Calculated properties

According to r²SCAN, a random alloy of Hf0.625Cr0.375O2 in P21/c has a mixing enthalpy of 64.5 meV per atom, a regular solution parameter Ω of 0.826 eV per shared site and a mass density of 8.52 g/cc.

According to r²SCAN, a randomly substituted solid solution of Y0.25Bi0.75VO4 in #141 has a mixing enthalpy of 1.9 meV per atom, a regular solution parameter Ω of 0.062 eV per shared site, a mass density of 5.78 g/cc and a (V − V_Vegard)/V_Vegard of 0.0 %.

At the r²SCAN level, a random alloy of Y1.25Lu3.75Ge3 in P63/mcm shows a mixing enthalpy of 5.7 meV per atom, a regular solution parameter Ω of 0.049 eV per shared site, a mass density of 8.75 g/cc and a (V − V_Vegard)/V_Vegard of 0.1 %.

At the r²SCAN level, a randomly substituted solid solution of Y0.933Ni0.067N in #225 shows a mixing enthalpy of 58.4 meV per atom, a regular solution parameter Ω of 1.877 eV per shared site, a net magnetic spin moment μ_spin of 0.05 μ_B/atom, a mass density of 5.82 g/cc and a (V − V_Vegard)/V_Vegard of 1.6 %.

According to r²SCAN, a randomly substituted solid solution of Sc2.5Mn2.5Ge3 in #193 has a mixing enthalpy of 44.8 meV per atom, a regular solution parameter Ω of 0.287 eV per shared site, a net magnetic spin moment μ_spin of 1.15 μ_B/atom, a mass density of 5.44 g/cc and a (V − V_Vegard)/V_Vegard of 5.8 %.

According to r²SCAN, a random alloy of V0.25Nb0.75B2 in P6/mmm has a mixing enthalpy of 21.7 meV per atom, a regular solution parameter Ω of 0.347 eV per shared site, a mass density of 6.46 g/cc and a (V − V_Vegard)/V_Vegard of 0.7 %.

According to r²SCAN, a random alloy of Mg2Si0.257Sn0.743 in Fm-3m has a mixing enthalpy of 11.3 meV per atom, a regular solution parameter Ω of 0.177 eV per shared site, a mass density of 3.25 g/cc and a (V − V_Vegard)/V_Vegard of 0.2 %.

According to r²SCAN, a randomly substituted solid solution of Pt0.75Ni0.25Ge in #62 has a mixing enthalpy of 4.1 meV per atom, a regular solution parameter Ω of 0.044 eV per shared site, a mass density of 12.36 g/cc and a (V − V_Vegard)/V_Vegard of 0.6 %.

According to r²SCAN, a random alloy of La3Nb0.2Sb0.8O7 in Cmcm has a mixing enthalpy of -0.4 meV per atom, a regular solution parameter Ω of -0.025 eV per shared site, a mass density of 6.48 g/cc and a (V − V_Vegard)/V_Vegard of 0.0 %.

According to r²SCAN, a random alloy of Sc1.792Lu0.208O3 in Ia-3 has a mixing enthalpy of 5.8 meV per atom, a regular solution parameter Ω of 0.154 eV per shared site, a mass density of 4.53 g/cc and a (V − V_Vegard)/V_Vegard of 0.0 %.